a-Hf-Y-Al-O-N (cation ratio Hf:Y:Al = 54:30:16, N/(N+O) = 0.4) by DFT-r2SCAN (remark: a learned potential made the glass) => static relative permittivity 20.416
Ba4NpHf3O12 (Im-3m) by DFT-r2SCAN => energy above the convex hull 32 meV per atom, cohesive energy (E_coh) 6.85 eV/atom, volumetric mass density 8.23 g cm⁻³, E_form (SOC) -3.570 eV/atom
monoclinic Ga2Si2O7 (P21/c) by DFT-r2SCAN => volumetric mass density 4.24 g cm⁻³, energy relative to competing phases 32 meV per atom, cohesive energy (E_coh) 5.74 eV/atom
LaMn2Ge2 (I4/mmm) by DFT-r2SCAN => axial thermal expansivity (1/a)(da/dT) at room temperature 10.1 ×10⁻⁶ K⁻¹, thermal expansion coefficient along the b axis at room temperature 10.1 ×10⁻⁶ K⁻¹, coefficient of thermal expansion (CTE) in the c direction at room temperature 18.4 ×10⁻⁶ K⁻¹
tetragonal Mg2MnF6 (P42/mnm) by r2SCAN+U => E_f -3.5 eV/atom
amorphous Sb60Se30Te10 by r2SCAN+rVV10 (remark: a learned potential made the glass) => specific mass 5.79 g cm⁻³
orthorhombic CuHg2AlTe4 (Pmn21), 300 K by r2SCAN+rVV10 => percentage ratio of third-order to harmonic forces under classical thermal sampling 24, percentage contribution of four-phonon processes to the scattering of heat-carrying phonons 27, coherence contribution to lattice thermal conductivity in percent 8
cubic Sr2AlNbO6 (Fm-3m), Si_Al by DFT-HSE06 (remark: further charges may be stable) => (1+/0) donor level above the valence band 4.11 eV, (1+/0) donor level below the conduction band 0.41 eV
xenotime YPO4 (I41/amd), Hf on Y's site by r2SCAN with HSE06 band edges => ZPL position for hole capture by a center of charge 0 5.95 eV
monoclinic Ac4SbBr5 (C2/m) by r2SCAN+rVV10 => average Bader charge of Ac 1.55 e, average Bader charge of Sb -2.04 e, average Bader charge of Br -0.83 e
monoclinic CsAgPaSe4 (P21/m) by r2SCAN+rVV10 => plasma energy ħω_p 2.28 eV, rms Fermi velocity ⟨v_F²⟩^(1/2) 6.88 ×10⁵ m/s, ρ0 × λ 66.0 ×10⁻¹⁶ Ω m², lowest Drude plasma frequency 0.03 eV, maximum plasma frequency 3.95 eV, figure of merit ρλ along the optimal transport axis 22.0 ×10⁻¹⁶ Ω m²
tetragonal LaRh4In6 (I-42m) by DFT-r2SCAN => number of electrons in occupied 5s states per In atom 1.2, DOS-weighted average of E − EF over occupied In 5s states -5.35 eV, number of electrons in occupied 5p states per In atom 1.8, DOS-weighted average of E − EF over occupied In 5p states -2.72 eV